| compound | symmetry | system | method | remark | electron work function [eV] | expt. |
|---|---|---|---|---|---|---|
| AlP | R-3m, No. 166 | (0001) surface, 19.7 Å thick film | DFT (PBEsol) | - | 4.65 | - |
| ScRu | - | slab cut parallel to the (110) plane, ≈9-Å-thick layer | r2SCAN meta-GGA | - | 3.96 | - |
| Ag2CuSn | Pmn21 | (100) surface, 6.9 Å film | DFT (PBE) | - | 4.45 | - |
| Y2GaSn2As | Amm2 | (010) surface, 6.6 Å film | DFT (PBE) | - | 3.78 | - |
| Zr5CuSn3 | P63/mcm, No. 193 | (10-10) surface | r2SCAN meta-GGA | - | 4.31 | - |
| CoNiCu | Imm2, No. 44 | (100) surface, 3.7 Å thick film | DFT (PBEsol) | - | 4.52 | - |
| IrPtGe2 | Pmn21, No. 31 | (100) surface, 7.3 Å thick film | DFT (PBE) | - | 4.72 | - |
| YCu | Pm-3m, No. 221 | (211) surface | r2SCAN meta-GGA | - | 3.12 | - |
| Nb2OsB2 | P4/mnc, No. 128 | (212) surface | r2SCAN meta-GGA | - | 4.34 | - |
| TiSnS3Se | Pm, No. 6 | nanosheet, 2-layer slab | PBE+D3(BJ) | doubtful | 5.93 | - |
| CaZnSi | P63/mmc, No. 194 | (10-12) surface | r2SCAN meta-GGA | - | 3.80 | - |
| Er2Pt | Fm-3m, No. 225 | (111) surface | r2SCAN meta-GGA | - | 2.67 | - |
| BaLaPr2Ni4 | P21/m, No. 11 | (001) surface, non-spin-polarized | r2SCAN meta-GGA | - | 2.08 | - |
| marcasite-type CuSe2 | - | (100) surface, 7.5 Å thick film | DFT-LDA | - | 5.06 | - |
| MoReTe4 | - | nanosheet | DFT (PBEsol) | - | 4.44 | - |
| O3-type NaCoO2 | - | (11-20) surface, 5.9 Å thick film | revPBE | - | 2.96 | - |
| Pd6P | I4/mmm | (001) surface | r2SCAN meta-GGA | - | 5.25 | - |
| RuIr | P-6m2 | (11-20) surface, 4.1 Å film | DFT (PBE) | - | 4.87 | - |
| ThSb | Fm-3m, No. 225 | (100) surface | DFT (PBE) | - | 3.46 | - |
| ThSi | Cmcm, No. 63 | (111) surface | DFT (PBE) | - | 3.41 | - |
| TaWSe4 | C2/m, No. 12 | nanosheet, 1 monolayer | DFT-LDA | - | 5.75 | - |
| rocksalt TaC | Fm-3m, No. 225 | (100) surface | r2SCAN meta-GGA | - | 3.59 | TaC (Fm-3m): work function = 3.7 eV (vacuum work function) |
| Ni3P2Cl2 | C2/m, No. 12 | (010) surface, 4.7 Å thick film | DFT (PBE) | - | 4.95 | - |
| GaP | - | slab cut parallel to the (110) plane, thickness of about 10 Å, with substitution of the outermost P by N | DFT (PBEsol) | - | 4.93 | - |